Compound & Symmetry & Method & Partial DOS of Ti 3d states at E$_F$ per eV and Ti atom & Partial DOS of Cr 3d states at E$_F$ per eV and Cr atom & Partial DOS of Ge 4s states at E$_F$ per eV and Ge atom & Partial DOS of Ge 4p states at E$_F$ per eV and Ge atom & Partial DOS of C 2p states at E$_F$ per eV and C atom \\
\hline
TiCr3Ge2C2 & P3m1 & r²SCAN & 0.59 & 0.85 & 0.025 & 0.29 & 0.067 \\